First-principles data

A F-for-O substitution (FO) in monoclinic LaNbO4 (site 8f at 0.15 0.29 0.66) was studied in r2SCAN with HSE06 band edges, where its transition level above valence band (+1/0) equals 4.18 eV and its transition level above valence band (0/-1) equals 4.66 eV. Ni4InSb (space group Cmcm) was studied in DFT (r2SCAN) (remark: metallic, and in good metals electrons carry most of the heat), where its bulk over shear modulus equals 2.23, its longitudinal sound speed equals 5.15 km/s, its transverse sound speed equals 2.73 km/s, its mean sound speed equals 3.05 km/s, its Debye temperature equals 377 K and its minimum lattice thermal conductivity equals 1.0 W/(m K). Within DFT (r2SCAN), LiBa2AgH6 (space group Fm-3m) is found to have an energy above hull of 36 meV/atom, a cohesive energy of 2.72 eV/atom and a density of 4.87 g/cm³. triclinic ordered Hf0.25Zr0.75Si2 (space group P-1, no. 2) was studied in DFT (LDA), where its density of states within about 0.4 eV of the Fermi level equals 0.277 states/eV per atom. Within DFT (r2SCAN), hexagonal Sc6FeGa2 (0001) (space group P-62m, no. 189) (Sc3Fe termination above Sc3Ga2) is found to have a work function of 2.9 eV. Within DFT (r2SCAN), tetragonal CaPtSi3 (space group I4mm, no. 107) is found to have a plasma energy of 4.8 eV, a root mean square Fermi speed of 0.76 ×10⁶ m/s, a states of both spins at Fermi level of 0.27 per eV per atom, an electron phonon coupling lambda of 0.51, a transport electron phonon coupling of 0.50 and a phonon energy below which half of the transport coupling lies of 20 meV. Within DFT (r2SCAN), orthorhombic Na2TbWO4(PO4) (space group Ibca, no. 73) is found to have a field gradient Vzz (Na) of -1.61 ×10²¹ V/m², a field gradient's asymmetry (Na) of 0.45, a quadrupole coupling size (Na) of 4.06 MHz, a highest NQR line (Na) of 2.10 MHz, a field gradient Vzz (W) of -12.2 ×10²¹ V/m² and a field gradient's asymmetry (W) of 0.60. Sr2B5O9(OH)·H2O (space group P1) was studied in DFT (r2SCAN), where its distance to the next valence band equals 0.04 eV.